Simulation summary

With PBEsol+DMFT, we obtain for Co3Si (space group P63/mmc) (+1% uniaxial strain along [0001]) an electronic specific heat coefficient of 19.492 mJ/(mol K²).
Calculations on BaCoRhAs2 (space group I-4m2) with PBEsol+DMFT yield an electronic specific heat coefficient of 16.270 mJ/(mol K²).
Calculations on Co2Al3 (space group P-3m1) with PBEsol+DMFT yield an electronic specific heat coefficient of 13.695 mJ/(mol K²).
Calculations on Ti3S3Se2Te (space group P3m1) (on the lattice of Mo3S3Se2Te) with PBEsol+DMFT yield an electronic specific heat coefficient of 16.623 mJ/(mol K²).
With PBEsol+DMFT, we obtain for VTaCSe2 (space group P3m1) (+1.5% biaxial strain in the (11-20) plane, other dimensions held) an electronic specific heat coefficient of 3.005 mJ/(mol K²).
Calculations on Ti2ZnGa (space group P4/mmm) with PBEsol+DMFT yield an electronic specific heat coefficient of 13.116 mJ/(mol K²).
With PBEsol+DMFT, we obtain for Ta2WNbC2 (space group Pm) an electronic specific heat coefficient of 5.532 mJ/(mol K²).
With PBEsol+DMFT, we obtain for Ni2PtAg3Bi6 (space group R-3) (+1% biaxial strain in the (0001) plane) an electronic specific heat coefficient of 12.82 mJ/(mol K²).
With PBEsol+DMFT, we obtain for V2NSb (space group P6_3/mmc) an electronic specific heat coefficient of 14.616 mJ/(mol K²).
Calculations on NiAs-type NbS (+2% uniaxial strain along [1-100]) with PBEsol+DMFT yield an electronic specific heat coefficient of 3.654 mJ/(mol K²).
Calculations on ScTiAl6 (space group P4/mmm) with PBEsol+DMFT yield an electronic specific heat coefficient of 6.512 mJ/(mol K²).
With PBEsol+DMFT, we obtain for Zn3CoN (space group P4/mmm) (-2% uniaxial strain along [001]) an electronic specific heat coefficient of 9.485 mJ/(mol K²).
Calculations on TaNb3B4 (space group Pm-3m) with PBEsol+DMFT yield an electronic specific heat coefficient of 3.688 mJ/(mol K²).
Calculations on the Co2NiAl (100) surface (space group I-4m2) (3.6 Å film) with PBEsol+DMFT yield an electronic specific heat coefficient of 44.68 mJ/(mol K²).
With PBEsol+DMFT, we obtain for β-Cr2N an electronic specific heat coefficient of 12.366 mJ/(mol K²).
Calculations on ZrCoAs (space group P4/nmm) with PBEsol+DMFT yield an electronic specific heat coefficient of 7.323 mJ/(mol K²).